DFT results

Q: What does r2SCAN with HSE06 band edges give for a vacancy on the O sublattice (v_O) in rhombohedral Ga₃VO₇ (space group R3m) (crystallographic site 9b, atomic coordinates (0.2, 0.8, 0.77)) (remark: further charges may be stable; The perfect crystal gains by a distortion that a defect or a carrier set off in another calculation, so it is probably unstable at 0 K, and these numbers are for the undistorted form)?
A: The number of unpaired electrons per defect of charge +2 is 0.00, the number of unpaired electrons per defect of charge +1 is 1 and the number of unpaired electrons per defect of charge 0 is 0.00.

Q: What does r²SCAN give for monoclinic K₃Sc₃Se₂STe₃ (space group Cm)?
A: The direction-averaged optical dielectric constant is 6.603 and the long-wavelength refractive index n∞ averaged over polarisation directions is 2.570.

Task: estimate the r2SCAN+U result for monoclinic MnHPO₃ (space group P2₁/c).
Answer: elastic tensor component C46 -3.0 GPa

Q: What does r2SCAN+rVV10 give for the cubic InGa₃As₄(110) surface (space group P4̄3m) (Ga₂As₂-terminated, with InGaAs₂ beneath and, on the other side, InGaAs₂-terminated, with Ga₂As₂ beneath)?
A: The average surface formation energy is 0.79 J m-2 and the azimuthally averaged mean surface stress (tensile > 0) is 0.6 N/m.

Q: What does r²SCAN give for hexagonal HfZnAl (space group P6̄m2)?
A: The Re(ε) at 633 nm is 5.3 and the imaginary dielectric function ε2(633 nm) is 19.

Task: estimate the r2SCAN+U result for trigonal K₃Mg₂PuCl₉ (space group P3̄m1).
Answer: volume per atom 28.1 Å^3/atom

Task: estimate the r²SCAN result for monoclinic SrAgCuSe₂ (space group C2/m) (remark: elastically unstable).
Answer: elastic tensor component C44 27.9 GPa, elastic tensor component C55 26.2 GPa, elastic tensor component C66 -8.6 GPa, elastic tensor component C15 -3.6 GPa, elastic tensor component C25 -0.1 GPa and elastic tensor component C35 8.2 GPa

Task: estimate the r2SCAN with HSE06's shift result for a-Si₀.₉₃H₀.₀₇ (mass density 2.188 g cm⁻³) (remark: a learned potential made the glass; this method failed a lab check: refractive index).
Answer: real part of the refractive index at 633 nm 4.209

Task: estimate the r²SCAN result for hexagonal LaMg₂Cu₉ (space group P6₃/mmc).
Answer: shear elastic modulus 44.4 GPa, modulus of elasticity in tension 117 GPa, ν 0.32, crystallographic density Dx 7.14 g/cm^3, bulk modulus 106 GPa and universal anisotropy index A^U 0.01

Q: What does r²SCAN give for tetragonal Ti₂V₂Pd (space group I4/mmm)?
A: The bulk modulus B0 is 167 GPa.

Task: estimate the r²SCAN result for the NaCl-type potassium hydride(210) surface (KH-terminated, with KH beneath).
Answer: γ_surf 0.27 J m-2

Q: What does r2SCAN+rVV10 give for the BeF₂(101̄0) [P3₁21]/MnPS₃(001) [C2/m] interface?
A: The interface separation energy is 0.176 J m-2, the smallest cross-interface atomic separation is 2.95 angstrom and the dipole potential step across the interface is 0.188 eV.

Q: What does r²SCAN give for orthorhombic CaMg₅Ag₆ (space group Immm)?
A: The distance between the nearest magnesium and silver atoms is 2.83 angstrom and the distance between the nearest calcium and silver atoms is 3.02 angstrom.

Q: What does HSE06+D3(BJ) give for trigonal GaAsSiTe (space group P3m1)?
A: The CBM effective mass is 0.30 m0.

Q: What does r²SCAN give for monoclinic Ba₁₂Ru₂O₁₅ (space group C2/m)?
A: The calculated Eg is 0.00 eV.

Q: What does r²SCAN give for V3Se4 (space group C2/m)?
A: The density of states at the Fermi energy is 0.11 per eV per atom.